Calculated properties

According to WC, Sc2CoGa (P4/mmm) (remark: other calculations of this phase find no net moment) has a total magnetic moment of 0.55 μB/formula unit. According to DFT-r2SCAN, KTi10O2N9 (R-3m) has a net moment of 0.00 μB/formula unit. At the DFT-PBE level, V3B4P (P-6m2) shows a total magnetic moment of 0.00 μB per formula unit. At the DFT-r2SCAN level, Li2VSiO5 (P4/nmm) shows a total magnetic moment of 0.00 μB/formula unit. According to r2SCAN+rVV10, SiSe2 (P-3m1) has a total magnetic moment per formula unit of 0.00 μB. According to DFT-r2SCAN, cubic SrRuO3 (Pm-3m) has a net magnetic moment of 2.13 μB per formula unit. According to DFT-r2SCAN, CaGa5Si3 (P21/m) has a total magnetic moment per formula unit of 0.00 μB. At the r2SCAN+U level, Ag2CuFeO4 (P2/m) shows a magnetic moment of 0.00 μB/formula unit. At the r2SCAN+rVV10 level, Mg4Sc3Sb2N9 (C2/m) shows a magnetic moment of 0.00 μB/formula unit. According to DFT-r2SCAN, Y8C4Bi (C2/m) has a net moment per formula unit of 3.45 μB. According to DFT-r2SCAN, GdAgAl3 (I4mm) has a total spin moment per formula unit of 0.00 μB. According to DFT-r2SCAN, Ta4Mn2N (Fd-3m) has a net magnetic moment of 0.00 μB per formula unit. According to DFT-r2SCAN, CaTh4As5 (Immm) has a total magnetic moment of 0.00 μB/formula unit. At the DFT-HSE06 level, Na3Li3Lu4O9 (R3m) shows a magnetic moment of 0.00 μB/formula unit. According to DFT-r2SCAN, Sc4RuGa3 (P4/mmm) has a total magnetic moment of 0.00 μB/formula unit. At the DFT-r2SCAN level, LiBe2AlS4 (Pmn21) shows a total magnetic moment of 0.00 μB per formula unit. According to DFT-PBE, Mn3Fe3Sn2 (P-6m2) (remark: another spin order may be lower) has a magnetic moment per formula unit of 11.03 μB. According to TASK, Mn4GaAl5 (C2/m) has a total magnetic moment per formula unit of 12.83 μB. According to DFT-r2SCAN, BaSrSnO4 (I4mm) has a total magnetic moment per formula unit of 0.00 μB. According to DFT-r2SCAN, ZrCuSiAs-type LaZnAsO (P4/nmm) has a net magnetic moment of 0.00 μB per formula unit. At the r2SCAN+U+rVV10 level, Ca2Fe5O10 (C2/m) (remark: the magnetic order is undecided) shows a net magnetic moment of 0.00 μB/formula unit. According to DFT-r2SCAN, Ra2SiO4 (C2/m) has a total spin moment per formula unit of 0.00 μB. At the r2SCAN+rVV10 level, NaLiEu2F6 (R-3) shows a total magnetic moment of 14.0 μB per formula unit. At the DFT-r2SCAN level, Ba2La3Ti3NbO15 (P3c1) shows a total spin moment of 0.00 μB/formula unit. According to DFT-HSE06, MnNi3Ga2 (P-3m1) (remark: other calculations of this phase find no net moment) has a net moment m per formula unit of 5.73 Bohr magnetons. At the r2SCAN+rVV10 level, B3C2N2F3 (Amm2) shows a total spin moment per formula unit of 0.00 μB. According to rev-vdW-DF2, Ta6Te5 (Cmcm) has a total magnetic moment of 0.00 μB/formula unit. At the DFT-r2SCAN level, CaHgPdF6 (R-3) shows a magnetic moment of 0.00 μB/formula unit. At the DFT-r2SCAN level, Sc6Sb5Te (C2/m) shows a net moment of 0.00 μB/formula unit. According to vdW-DF-cx, BaSr2NiO4 (C2/c) (remark: another spin order may be lower) has a total spin moment of 2.0 μB per formula unit. According to DFT-r2SCAN, LiGdSe2 (R-3m) has a magnetic moment of 0.00 μB per formula unit. At the DFT-r2SCAN level, Ta4O5 (I41/amd) shows a magnetic moment per formula unit of 0.00 μB.